First-principles data

Crystal, Space group, Method, Result
SrAg6F8, R-3, r²SCAN shifted to the HSE06 gap, calculated E_onset − Eg 0.40 eV; photon energy at which the direct absorption coefficient reaches 10 μm⁻¹ 4.30 eV; direct absorption coefficient at 589 nm 0.00 per μm; ideal PCE at 0.5 μm absorber thickness (direct transitions only) 6.8 %
VCo2Pt6, Fmmm, r2SCAN, modulus of rigidity 101 GPa; Young's modulus (Y) 266 GPa; Poisson's ratio 0.32; mass per unit volume 17.4 g/cm³; hydrostatic bulk modulus 240 GPa; AU 0.58
WPt9In2, P4/mmm, r2SCAN, electric field gradient Vzz at In 1.55 ×10²¹ V/m²; EFG asymmetry parameter η at the In site 0.00; magnitude of the In quadrupole coupling constant 28.9 MHz; highest zero-field quadrupole resonance frequency of the In nuclei 4.82 MHz
Mg2VN3, Cmc21, r2SCAN, electron m* (∥ c) 0.74 m₀; conduction-band effective mass along b 2.5 m₀; me* along a 3.1 m₀
BaMoTeO5F2, P21/c, r2SCAN, compression modulus 40 GPa
Pd8Ga2Se, C2/m, r2SCAN, R at λ = 450 nm 49 %; R at λ = 550 nm 52 %; R at λ = 633 nm 54 %; R at λ = 650 nm 54 %
Mg3ZrZn4, P4/mmm, r2SCAN, hyperbolic spectral bandwidth Δ(ħω) 0.00 eV; average interband ε₂ between 800 and 2500 nm 33
TiPdAg, P4/nmm, r2SCAN, electronic density of states at the Fermi level N(EF) 0.52 per eV per atom